First-principles data

| crystal | symmetry | theory | cell volume (24 atoms) [Å³] |
|---|---|---|---|
| LiAuI4 | C2/c | r²SCAN+rVV10 | 844.1 |